Calculations on V$_{2}$LiN$_{3}$ in Cmcm with PBEsol+DMFT at 600 K, paramagnetic yield a DFT+DMFT mass enhancement factor of 1.29, a DMFT-calculated electronic heat capacity coefficient per f.u. of 11.8 mJ/(mol K²), a DMFT instantaneous local magnetic moment of 1.646 μ_B, a long-time local moment from DMFT of 0.22 μ_B and a DMFT gap in the paramagnetic phase of 0.0 eV.
Calculations on Th$_{2}$CrN$_{4}$ in I4/mmm with PBEsol+DMFT at 600 K, paramagnetic yield a DFT+DMFT mass enhancement factor of 2.01, a DMFT-calculated electronic heat capacity coefficient per f.u. of 12.1 mJ/(mol K²), a DMFT instantaneous local magnetic moment of 2.08 μ_B, a long-time local moment from DMFT of 0.96 μ_B and a DMFT gap in the paramagnetic phase of 0.0 eV.